First-principles data

With r²SCAN+rVV10, we obtain for C7H6ClN5Zn in P21/c a hole effective mass along b of 28 mₑ, a hole effective mass at 10° from the c axis of 30 mₑ and an effective mass of holes at 10° to the bc-plane normal of 47 mₑ.
Calculations on the gadolinium copper oxide GdCu2O4 in I41/a with r²SCAN yield a hole effective mass m_h* in the (001) plane of 8.3 mₑ and a hole effective mass along c of 4.0 mₑ.
With r²SCAN, we obtain for open-framework elemental silicon (Si24) in Cmcm a hole effective mass along the a axis of 0.14 mₑ, a hole effective mass along b of 0.43 mₑ and a hole effective mass along c of 1.9 mₑ. Experiment gives Si (Fd-3m) a hole mass of 0.56 m_e (averaged mass). Experiment gives Si (phase not stated) a hole mass of 0.16 m_e (lowest hole mass).
With r²SCAN+rVV10, we obtain for NaYTeS in R3m a hole effective mass m_h* in the (001) plane of 0.45 mₑ and a hole effective mass along c of 4.9 mₑ.
Calculations on the thallium cobalt fluoride Tl3Co2F7 in C2 with r²SCAN+U+rVV10 yield a hole effective mass along c of 14 mₑ and a hole effective mass along b of 20 mₑ.
Calculations on Sr2Cr3O8 in P-1 with r²SCAN+U yield an effective mass of holes at 5° to the b-axis of 2.1 mₑ, a hole effective mass m_h* at 19° to the [101] axis of 3.5 mₑ and a hole effective mass at 24° from the normal to the ab plane of 4.8 mₑ.
Calculations on the indium gallium rhodium oxide In12Ga4Rh2O15 in Pmn21 with r²SCAN yield a hole effective mass along c of 1.5 mₑ, a hole effective mass along b of 2.0 mₑ and a hole effective mass along the a axis of 3.0 mₑ.
Calculations on KSr2YBr8 in P2/m with r²SCAN+rVV10 yield an effective mass of holes at 19° to the bc-plane normal of 9.3 mₑ, a hole effective mass at 19° from the c axis of 19 mₑ and a hole effective mass along b of 26 mₑ.
Calculations on KCrTeO6 in P312 with r²SCAN yield a hole effective mass m_h* in the (001) plane of 6.3 mₑ and a hole effective mass along c of 27 mₑ.
With r²SCAN+rVV10, we obtain for C10H10AgClN4O4S in P21212 a hole effective mass along b of 8.3 mₑ, a hole effective mass along the a axis of 12 mₑ and a hole effective mass along c of 34 mₑ.
Calculations on the zirconium titanium rhodium antimonide ZrTiRh2Sb2 in Pm with r²SCAN yield an effective mass of holes at 4° to the a-axis of 0.73 mₑ, a hole effective mass at 4° from the normal to the ab plane of 0.77 mₑ and a hole effective mass along b of 0.80 mₑ.
Calculations on the lead zinc oxide PbZnO2 in Pmn21 with r²SCAN+rVV10 yield a hole effective mass along c of 0.93 mₑ, a hole effective mass along the a axis of 3.6 mₑ and a hole effective mass along b of 3.8 mₑ.
Calculations on the silver manganese chloride AgMnCl3 in R-3 with r²SCAN+U yield a hole effective mass m_h* in the (001) plane of 3.5 mₑ and a hole effective mass along c of 25 mₑ.
Calculations on Na2SnSiS4 in Pmn21 with r²SCAN+rVV10 yield a hole effective mass along the a axis of 0.22 mₑ, a hole effective mass along b of 2.1 mₑ and a hole effective mass along c of 17 mₑ.
With r²SCAN, we obtain for the lanthanum magnesium zinc phosphide LaMg2ZnP3 in P63/mmc a hole effective mass m_h* in the (001) plane of 0.41 mₑ and a hole effective mass along c of 5.3 mₑ.
With r²SCAN+rVV10, we obtain for YAt2Br in C2/m a hole effective mass m_h* at 3° to the [101] axis of 0.47 mₑ, a hole effective mass along b of 1.5 mₑ and a hole effective mass m_h* at 4° to the [10−1] axis of 1.6 mₑ.
With r²SCAN+U, we obtain for the bismuth chromium protactinium oxide BiCrPaO5 in C2/c a hole effective mass along b of 5.5 mₑ, an effective mass of holes at 13° to the a-axis of 8.6 mₑ and a hole effective mass at 13° from the normal to the ab plane of 13 mₑ.
Calculations on Ba3CaPb2O6 in P-3m1 with r²SCAN yield a hole effective mass m_h* in the (001) plane of 2.8 mₑ and a hole effective mass along c of 11 mₑ.
With r²SCAN+rVV10, we obtain for Y2SeS2 in Immm a hole effective mass along c of 0.41 mₑ, a hole effective mass along the a axis of 0.95 mₑ and a hole effective mass along b of 2.0 mₑ.
Calculations on the actinium rhodium hydride AcRhH6 in R-3m with r²SCAN yield a hole effective mass m_h* in the (001) plane of 0.78 mₑ and a hole effective mass along c of 0.56 mₑ.
Calculations on NiH2I2 in C2/m with r²SCAN+U+rVV10 yield a hole effective mass along the a axis of 0.38 mₑ and a hole effective mass along b of 1.1 mₑ.
Calculations on SrZnSbI in R-3m with r²SCAN+rVV10 yield a hole effective mass m_h* in the (001) plane of 0.41 mₑ.
Calculations on Ba6Y2W3O18 in R-3m with r²SCAN yield a hole effective mass m_h* in the (001) plane of 3.3 mₑ and a hole effective mass along c of 7.9 mₑ.
With r²SCAN, we obtain for the gadolinium aluminum americium oxide Gd3Al4AmO12 in Pm a hole effective mass m_h* at 19° to the [101] axis of 16 mₑ, a hole effective mass along b of 17 mₑ and a hole effective mass m_h* at 19° to the [10−1] axis of 23 mₑ.
With r²SCAN+rVV10, we obtain for CsTiSe2 in C2/c a hole effective mass along c of 2.2 mₑ.
With r²SCAN+rVV10, we obtain for the cesium thallium magnesium chloride CsTl2MgCl5 in Immm a hole effective mass along c of 0.39 mₑ, a hole effective mass along the a axis of 1.6 mₑ and a hole effective mass along b of 3.6 mₑ.
Calculations on RbGeH in P21/m with r²SCAN+rVV10 yield a hole effective mass m_h* at 15° to the [101] axis of 0.74 mₑ, a hole effective mass along b of 1.8 mₑ and a hole effective mass m_h* at 3° to the [10−1] axis of 2.3 mₑ.
Calculations on NaPbIF2 in Cmcm with r²SCAN yield a hole effective mass along the a axis of 0.49 mₑ and a hole effective mass along c of 0.64 mₑ.
With r²SCAN, we obtain for K4As2O7 in C2/c a hole effective mass m_h* at 12° to the [10−1] axis of 33 mₑ.
With r²SCAN, we obtain for Ba3Sb2(PO4)4 in C2/c a hole effective mass at 14° from the c axis of 2.4 mₑ, an effective mass of holes at 14° to the bc-plane normal of 4.1 mₑ and a hole effective mass along b of 10 mₑ.
With r²SCAN+U, we obtain for NH5FeP3O10 in C2/c a hole effective mass at 2° from the c axis of 3.3 mₑ and a hole effective mass along b of 7.3 mₑ.
With r²SCAN, we obtain for M-type GdTaO4 in C2/c a hole effective mass at 7° from the normal to the ab plane of 1.2 mₑ, an effective mass of holes at 7° to the a-axis of 3.1 mₑ and a hole effective mass along b of 6.3 mₑ.